Simulation summary

With r2SCAN, we obtain for Y6NiSi2S14 [P3] a mean Bader basin volume V_Bader of Y of 14.4 Å³, a mean Bader basin volume V_Bader of Ni of 10.7 Å³, a mean Bader basin volume V_Bader of Si of 5.3 Å³ and a mean Bader basin volume V_Bader of S of 26.1 Å³.
With r2SCAN+rVV10, we obtain for Ba8AuSb5 [I-4] a formation energy of -1.26 eV atom⁻¹.
With r2SCAN+rVV10, we obtain for V4SiTe4 [Pbam] (remark: without LO-TO splitting) an ω_max(Γ) of 650 cm^-1.
Calculations on Bi2MoO6 [Cmce] with r2SCAN + spin-orbit coupling (remark: The undoped crystal's own electrons and holes change the coefficient by 10 μV/K or more up to 10¹⁹ per cm³ at 600 K and up to 10²⁰ at 900 K, and the second set's often at heavier doping and lower temperature too. Those values, of which some even have their sign reversed, hang on the gap, and on giving electrons and holes the same relaxation time. r2SCAN usually makes a gap too narrow) yield a thermoelectric power of the undoped crystal at room temperature with density-of-states scattering of -817 μV K⁻¹, a thermoelectric power of the undoped crystal at 600 K with density-of-states scattering of -426 μV K⁻¹ and a thermoelectric power of the undoped crystal at 900 K with density-of-states scattering of -291 μV K⁻¹.
With r2SCAN, we obtain for Hf6PtIn2 [P-62m] a CIE L* of 76, an a* coordinate in CIELAB color space of 0.00, a b* coordinate in CIELAB colour space of 0.00 and a C* (CIELAB color) of 0.00.
With r2SCAN, we obtain for Bi2CuSbO6 [P21/c] an electron DOS effective mass of 1.7 m_0, a CB effective density of states at room temperature of 5.4e+19 cm^-3, an E_CB2 − E_CB1 of 0.00 eV, an effective mass of a hole (m*h) of 7.2 m_0, a hole density-of-states effective mass of 11 m_0 and a valence-band effective DOS at room temperature of 8.9e+20 cm^-3.
With HSE06, we obtain for GaAl2N3 [Cm] (temperature: 300) a HSE06 lattice thermal conductivity κ_lat in the c direction at room temperature from the phonon Boltzmann equation of 116.18 W/m-K.
With HSE06, we obtain for a C–P defect pair (C_i–P_C) in carbon (C) [Fd-3m] (remark: P_C–C_i(+1) is lower with its parts further apart) a binding energy (> 0 is attractive) for P_C^• + C_i^× -> (P_C-C_i)^• of 1.02 eV.
Calculations on a native O interstitial (O_i) in rhombohedral BiAlO3 with r2SCAN with HSE06 band edges (remark: further charges may be stable) yield a ZPL (h⁺ capture at q = -2) of 2.33 eV, a relaxation energy for hole capture in charge state -2 of 1.37 eV, an average phonon energy ⟨ħω⟩ for hole trapping at a defect of charge -2 of 34 meV, a lower-bound estimate of the Huang–Rhys parameter S for hole trapping in charge state -2 of 40.2, a classical barrier for nonradiative hole capture in charge state -2 of 0.17 eV and a luminescence peak if a centre of charge -2 captures a hole radiatively of 0.97 eV.
Calculations on ThRuAsN [P4/nmm] with r2SCAN yield a mean Bader charge on thorium atoms of 2.36 e, a mean Bader charge on ruthenium atoms of -0.21 e, a mean Bader charge on arsenic atoms of -0.44 e and a mean Bader charge on nitrogen atoms of -1.71 e.
With r2SCAN, we obtain for Mg4Zn [I4/m] a DOS at the Fermi level of 0.36 per eV per atom.
Calculations on Pa3TeBr7 [P3m1] with HSE06 yield a calculated direct gap Eg^dir of 0.66 eV.